* LiCo3Fe3Ge4 (R3m): DFT-PBEsol (remark: another spin order may be lower) net moment 5.87 μB per formula unit
* Nd2O2(CO3) (Cmcm): DFT (r2SCAN) (remark: 4f moments left out) magnetic moment per formula unit 0.00 μB
* NbNi7 (Fm-3m): AM05 (remark: another spin order may be lower) total spin moment 0.55 μB per formula unit
* SiTeS (C2/m): DFT (r2SCAN) magnetic moment per formula unit 0.00 μB